Q: What does DFT-LDA give for Na5LiB6O12 (C2) (compare: mixture)?
A: The volume in LDA is 8.00 Å³ per atom and the formation energy in LDA is -2.528 eV per atom.

Task: estimate the DFT-LDA result for Ni5O4S (P63/mmc) (compare: mixture).
Answer: volume in LDA 9.07 Å³ per atom, formation energy in LDA -0.663 eV per atom and largest moment on an atom in LDA 1.12 μB